Calculated properties

Y$_3$UOs$_4$ intermetallic [Im$\bar{3}$m, #229] by r²SCAN -> unit cell volume 312.6 Å³, number of atoms in the cell 16, volume per atom 19.54 Å³
Fr4OsO6 [R-3c] by r²SCAN -> cell volume V (hexagonal axes) 1581 Å³, number of atoms in the cell 66
SnGeSi$_6$ [Pmm2, #25] by SevenNet-0 (machine-learned potential) -> volume of the conventional unit cell 177.4 Å³, number of formula units Z 1, volume per atom 22.17 Å³
EuCo9Au4 [I4/mcm] by PBE+U -> unit cell volume 843.4 Å³, number of atoms in the cell 56
B2 PdAl [Pm-3m] by HSE06 -> cell volume (2 atoms) 28.41 Å³
thenardite (Na2SO4) [Fddd] by MACE-MPA-0+D3(BJ) (machine-learned potential) -> unit cell volume (56 atoms) 711.8 Å³
La2ScAlO6 [P4/mmm] by PBE -> volume of the conventional unit cell 123.3 Å³, number of atoms in the cell 10, volume per atom 12.33 Å³
Cd2Si [Fm-3m] by r²SCAN -> volume of the conventional unit cell (12 atoms) 264.7 Å³, volume per atom 22.06 Å³
In$_3$P$_2$As [Cc, #9] by GFN1-xTB (tight binding) -> unit cell volume 648.5 Å³, number of atoms in the cell 24
hafnium ruthenium carbide (HfRu$_3$C) [R$\bar{3}$m, #166] by PBEsol -> unit cell volume (hexagonal axes) 197.7 Å³, number of formula units Z 3
manganese iron oxide (Mn$_3$FeO$_8$) [Cmmm, #65] by r2SCAN+U -> unit cell volume 226.6 Å³, number of formula units Z 2, volume per atom 9.440 Å³
lithium iron selenide (LiFeSe$_2$) [P1, #1] by r2SCAN+rVV10 -> unit cell volume 362.6 Å³, number of atoms in the cell 16
MoAs (molybdenum monoarsenide) [P$\bar{6}$m2, #187] by r²SCAN -> unit cell volume 32.29 Å³, number of atoms in the cell 2
beta-Zr [Im-3m] by MEAM (force field) -> unit-cell volume 45.89 Å³, number of atoms in the cell 2
yttrium scandium nitride (YSc$_2$N$_3$) [C2/c, #15] by PBEsol -> unit-cell volume 294.2 Å³, number of atoms in the cell 24, volume per atom 12.26 Å³
L11 PtPd by EAM (force field) -> volume of the conventional unit cell (hexagonal axes) 88.36 Å³, number of atoms in the cell 6